First-principles data

With hybrid DFT (HSE06), we obtain for Rb2TeSeS4 in P1 (+2.4% strain along the [001] axis, no transverse cell relaxation) a calculated band gap of 2.0 eV.
Calculations on CdZn2Te3 in P3m1 (under 1.5 GPa pressure) with DFT (r2SCAN) yield a calculated band gap of 1.4 eV.
Calculations on anti-La2O3-type magnesium nitride with B3PW91 yield a calculated band gap of 3.2 eV. When Mg3N2 (anti-bixbyite, Ia-3) is measured, the band gap is 2.8 eV.
Calculations on Zr2Pt2GaSb in I-42d (+2.4% strain along the [110] axis, no transverse cell relaxation) with DFT (r2SCAN) yield a calculated band gap of 1.1 eV.
With hybrid DFT (HSE06), we obtain for rock salt mercury polonide a calculated band gap of 0.0 eV.
Calculations on Ra3GaN3 in Cmcm with hybrid DFT (HSE06) yield a calculated band gap of 0.9 eV.
Calculations on Sn2SiPTe2 in P-4m2 with LAK yield a calculated band gap of 0.0 eV.
Calculations on Sc2InGaN4 in P2/m with DSH yield a calculated band gap of 3.2 eV.